| Compound | Space group | Method | Result |
|---|---|---|---|
| Bi1 Br1 Hg1 O2 | P21/m, no. 11 | r²SCAN+rVV10 | oxygen 2p occupation number per atom 5.0; mean energy of the filled oxygen 2p states measured from the valence band edge -2.50 eV; bromine 4p occupation number per atom 5.5; mean energy of the filled bromine 4p states measured from the valence band edge -1.99 eV |
| Bi1 O4 Y1 | I41/a, no. 88 | DFT (r2SCAN) | yttrium 4d occupation number per atom 1.1; mean energy of the filled yttrium 4d states measured from the valence band edge -2.30 eV; bismuth 6s occupation number per atom 1.0; mean energy of the filled bismuth 6s states measured from the valence band edge -8.27 eV; bismuth 6p occupation number per atom 1.1; mean energy of the filled bismuth 6p states measured from the valence band edge -3.57 eV |
| Sc5Hf2Zr4 | C2/m | DFT (r2SCAN) | scandium 3d occupation number per atom 1.9; occupied Sc 3d band center relative to the Fermi level -0.97 eV; hafnium 5d occupation number per atom 3.1; occupied Hf 5d band center relative to the Fermi level -1.21 eV; zirconium 4d occupation number per atom 3.1; occupied Zr 4d band center relative to the Fermi level -1.20 eV |
| Sc2Mg3 | P4/mmm | DFT (r2SCAN) | scandium 3d occupation number per atom 2.1; occupied Sc 3d band center relative to the Fermi level -0.95 eV |
| Sc3Zn11 | Immm | DFT (r2SCAN) | scandium 3d occupation number per atom 2.3; occupied Sc 3d band center relative to the Fermi level -1.61 eV; zinc 3d occupation number per atom 10; occupied Zn 3d band center relative to the Fermi level -7.53 eV |
| Au1 Mg5 | P-62m, no. 189 | DFT (r2SCAN) | gold 5d occupation number per atom 9.8; occupied Au 5d band center relative to the Fermi level -5.01 eV |
| O16 Sr2 Zr7 | R-3, no. 148 | DFT (r2SCAN) | zirconium 4d occupation number per atom 1.7; mean energy of the filled zirconium 4d states measured from the valence band edge -3.04 eV; oxygen 2p occupation number per atom 5.0; mean energy of the filled oxygen 2p states measured from the valence band edge -1.99 eV |
| Cu1 K4 O2 Rb1 Se1 | P4/mmm, no. 123 | r²SCAN+rVV10 | rubidium 4p occupation number per atom 5.9; mean energy of the filled rubidium 4p states measured from the valence band edge -11.58 eV; potassium 3p occupation number per atom 5.9; mean energy of the filled potassium 3p states measured from the valence band edge -14.18 eV; copper 3d occupation number per atom 9.5; mean energy of the filled copper 3d states measured from the valence band edge -1.82 eV |
| Au4 Hf1 Sc3 | R-3m, no. 166 | DFT (r2SCAN) | scandium 3d occupation number per atom 1.8; occupied Sc 3d band center relative to the Fermi level -2.47 eV; hafnium 5d occupation number per atom 3.1; occupied Hf 5d band center relative to the Fermi level -2.92 eV; gold 5d occupation number per atom 9.5; occupied Au 5d band center relative to the Fermi level -5.35 eV |
| Tl2U3SbO12 | C2/m | r²SCAN+U | uranium 5f occupation number per atom 2.4; mean energy of the filled uranium 5f states measured from the valence band edge -2.41 eV; antimony 5s occupation number per atom 0.7; mean energy of the filled antimony 5s states measured from the valence band edge -8.83 eV; antimony 5p occupation number per atom 1.0; mean energy of the filled antimony 5p states measured from the valence band edge -5.29 eV |
| LuSnSbO6 | P312 | DFT (r2SCAN) | lutetium 5d occupation number per atom 1.1; mean energy of the filled lutetium 5d states measured from the valence band edge -2.60 eV; lutetium 4f occupation number per atom 14; mean energy of the filled lutetium 4f states measured from the valence band edge -1.67 eV; tin 5s occupation number per atom 0.6; mean energy of the filled tin 5s states measured from the valence band edge -5.95 eV |
| FeSn2(BO3)2 | C2/m | r²SCAN+U+rVV10 | iron 3d occupation number per atom 6.2; mean energy of the filled iron 3d states measured from the valence band edge -3.17 eV; tin 5s occupation number per atom 1.6; mean energy of the filled tin 5s states measured from the valence band edge -4.94 eV; tin 5p occupation number per atom 1.2; mean energy of the filled tin 5p states measured from the valence band edge -3.95 eV |
| Fe1 K3 O9 Os2 | P-3m1, no. 164 | r²SCAN+U | oxygen 2p occupation number per atom 4.9; occupied O 2p band center relative to the Fermi level -4.01 eV |
| C9H16ClCuNO8 | P-1, no. 2 | r²SCAN+rVV10 | nitrogen 2p occupation number per atom 2.6; mean energy of the filled nitrogen 2p states measured from the valence band edge -6.15 eV; hydrogen 1s occupation number per atom 0.5; mean energy of the filled hydrogen 1s states measured from the valence band edge -6.52 eV; copper 3d occupation number per atom 9.2; mean energy of the filled copper 3d states measured from the valence band edge -1.87 eV |
| Ga1 Se3 Y4 | Cmmm, no. 65 | DFT (r2SCAN) | yttrium 4d occupation number per atom 2.0; gallium 4s occupation number per atom 1.2; occupied Ga 4s band center relative to the Fermi level -6.17 eV; gallium 4p occupation number per atom 2.6; occupied Ga 4p band center relative to the Fermi level -1.29 eV; selenium 4p occupation number per atom 4.6 |
| Cl1 F2 Hg1 Rb1 | P4/mmm, no. 123 | DFT (r2SCAN) | fluorine 2p occupation number per atom 5.7; mean energy of the filled fluorine 2p states measured from the valence band edge -2.59 eV |
| Au1 Ga4 Pt1 Sr2 | Amm2, no. 38 | DFT (r2SCAN) | platinum 5d occupation number per atom 9.0; occupied Pt 5d band center relative to the Fermi level -3.63 eV; gold 5d occupation number per atom 9.5; occupied Au 5d band center relative to the Fermi level -5.37 eV; gallium 4s occupation number per atom 1.3; occupied Ga 4s band center relative to the Fermi level -6.13 eV |
| Au2 In8 Rh3 | Cmmm, no. 65 | DFT (r2SCAN) | rhodium 4d occupation number per atom 8.5; occupied Rh 4d band center relative to the Fermi level -2.33 eV; gold 5d occupation number per atom 9.5; occupied Au 5d band center relative to the Fermi level -5.43 eV; indium 5s occupation number per atom 1.1; occupied In 5s band center relative to the Fermi level -6.12 eV |
| Ba3 Rh4 Sb4 | Immm, no. 71 | r²SCAN+rVV10 | barium 5p occupation number per atom 6.0; occupied Ba 5p band center relative to the Fermi level -13.26 eV; rhodium 4d occupation number per atom 8.6; occupied Rh 4d band center relative to the Fermi level -2.11 eV; antimony 5s occupation number per atom 1.6; occupied Sb 5s band center relative to the Fermi level -9.66 eV |
| Al3 Na7 O8 | P-1, no. 2 | DFT (r2SCAN) | aluminum 3p occupation number per atom 0.8; mean energy of the filled aluminum 3p states measured from the valence band edge -2.75 eV; oxygen 2p occupation number per atom 5.3; mean energy of the filled oxygen 2p states measured from the valence band edge -1.59 eV |
| At1 Cl4 K1 | I4/mcm, no. 140 | r²SCAN+rVV10 | potassium 3p occupation number per atom 6.0; mean energy of the filled potassium 3p states measured from the valence band edge -11.64 eV; astatine 6p occupation number per atom 3.8; chlorine 3p occupation number per atom 5.5; mean energy of the filled chlorine 3p states measured from the valence band edge -1.82 eV |
| Al1 Cu1 Ni1 Rh1 | F-43m, no. 216 | DFT (r2SCAN) | aluminum 3p occupation number per atom 2.3; occupied Al 3p band center relative to the Fermi level -3.83 eV |
| Co1 Nb1 Ru1 | P63/mmc, no. 194 | DFT (r2SCAN) | niobium 4d occupation number per atom 4.2; occupied Nb 4d band center relative to the Fermi level -2.90 eV; cobalt 3d occupation number per atom 7.9; occupied Co 3d band center relative to the Fermi level -1.89 eV; ruthenium 4d occupation number per atom 7.3; occupied Ru 4d band center relative to the Fermi level -2.76 eV |
| K3 O8 Se2 Tl1 | P-3m1, no. 164 | DFT (r2SCAN) | selenium 4p occupation number per atom 1.4; mean energy of the filled selenium 4p states measured from the valence band edge -5.31 eV; oxygen 2p occupation number per atom 4.9; mean energy of the filled oxygen 2p states measured from the valence band edge -2.22 eV |
| C8H8N2Br2 | C2/m, no. 12 | r²SCAN+rVV10 | carbon 2p occupation number per atom 2.8; mean energy of the filled carbon 2p states measured from the valence band edge -4.25 eV; hydrogen 1s occupation number per atom 0.7; mean energy of the filled hydrogen 1s states measured from the valence band edge -4.42 eV; nitrogen 2p occupation number per atom 3.5; mean energy of the filled nitrogen 2p states measured from the valence band edge -2.43 eV |
| GaSe | C2/m | r²SCAN+rVV10 | gallium 4s occupation number per atom 1.1; mean energy of the filled gallium 4s states measured from the valence band edge -6.43 eV; gallium 4p occupation number per atom 1.8; selenium 4p occupation number per atom 4.4; mean energy of the filled selenium 4p states measured from the valence band edge -2.94 eV |
| Fe4 Ga1 Ta1 | F-43m, no. 216 | DFT (r2SCAN) | gallium 4p occupation number per atom 2.7; occupied Ga 4p band center relative to the Fermi level -3.93 eV |
| C15H18F2O4 | P21, no. 4 | r²SCAN+rVV10 | carbon 2p occupation number per atom 2.8; mean energy of the filled carbon 2p states measured from the valence band edge -4.67 eV; hydrogen 1s occupation number per atom 0.7; mean energy of the filled hydrogen 1s states measured from the valence band edge -5.09 eV; oxygen 2p occupation number per atom 4.6; mean energy of the filled oxygen 2p states measured from the valence band edge -3.74 eV |
| Ge5Te4Se | I4/mmm | r²SCAN+rVV10 | germanium 4s occupation number per atom 1.9; mean energy of the filled germanium 4s states measured from the valence band edge -7.76 eV; germanium 4p occupation number per atom 2.1; tellurium 5s occupation number per atom 1.8; mean energy of the filled tellurium 5s states measured from the valence band edge -11.74 eV; tellurium 5p occupation number per atom 4.1 |
| GdCdSn2 | P4/mmm | DFT (r2SCAN) | gadolinium 5d occupation number per atom 2.5; occupied Gd 5d band center relative to the Fermi level -2.63 eV; gadolinium 4f occupation number per atom 7.1; occupied Gd 4f band center relative to the Fermi level -5.72 eV; cadmium 4d occupation number per atom 9.9; occupied Cd 4d band center relative to the Fermi level -9.36 eV |
| Fe4 Ge6 Zr1 | I-42m, no. 121 | DFT (r2SCAN) | germanium 4p occupation number per atom 2.7; occupied Ge 4p band center relative to the Fermi level -3.83 eV |
| At2 Ba3 P1 | C2/m, no. 12 | r²SCAN+rVV10 | barium 5p occupation number per atom 5.9; occupied Ba 5p band center relative to the Fermi level -14.86 eV; phosphorus 3p occupation number per atom 5.0; occupied P 3p band center relative to the Fermi level -2.34 eV; astatine 6p occupation number per atom 5.7; occupied At 6p band center relative to the Fermi level -5.17 eV |